Crystal, Symmetry, Functional, Result
U2MnC3, Immm, r2SCAN, barycentre of the filled part of the C 2p band referenced to the Fermi energy -2.75 eV
RbNiU2S4, Cmcm, r2SCAN, barycentre of the filled part of the U 5f band referenced to the Fermi energy -0.80 eV; number of 3p electrons per sulfur atom in filled states 4.5; barycentre of the filled part of the S 3p band referenced to the Fermi energy -4.18 eV
La2PS, P4/mmm, r2SCAN+rVV10, barycentre of the filled part of the S 3p band referenced to the Fermi energy -4.41 eV
AgSnSeS, P4mm, r2SCAN+rVV10, barycentre of the filled part of the Se 4p band referenced to the Fermi energy -3.78 eV; number of 3p electrons per sulfur atom in filled states 4.8; barycentre of the filled part of the S 3p band referenced to the Fermi energy -3.12 eV
Sn3Se2S, P-3m1, r2SCAN+rVV10, barycentre of the filled part of the S 3p band referenced to the Fermi energy -3.96 eV
LaNi2P2, P4/nmm, r2SCAN, barycentre of the filled part of the P 3p band referenced to the Fermi energy -4.28 eV
Y6Ge2PSe3, C2/m, r2SCAN, barycentre of the filled part of the P 3p band referenced to the Fermi energy -3.17 eV; number of 4p electrons per selenium atom in filled states 4.7; barycentre of the filled part of the Se 4p band referenced to the Fermi energy -4.48 eV
ScZrCS, P63mc, r2SCAN, barycentre of the filled part of the S 3p band referenced to the Fermi energy -4.74 eV
AgPaS3, Pmc21, r2SCAN, barycentre of the filled part of the S 3p band referenced to the Fermi energy -3.25 eV
K3NpZr2Te6, P-1, r2SCAN+rVV10, barycentre of the filled part of the Zr 4d band referenced to the Fermi energy -2.87 eV; number of 5s electrons per tellurium atom in filled states 1.7; barycentre of the filled part of the Te 5s band referenced to the Fermi energy -11.71 eV; number of 5p electrons per tellurium atom in filled states 4.7; barycentre of the filled part of the Te 5p band referenced to the Fermi energy -3.34 eV
BaCeSn2S6, Pmc21, r2SCAN, barycentre of the filled part of the Sn 5s band referenced to the Fermi energy -7.95 eV; number of 5p electrons per tin atom in filled states 1.9; number of 3p electrons per sulfur atom in filled states 4.7; barycentre of the filled part of the S 3p band referenced to the Fermi energy -3.22 eV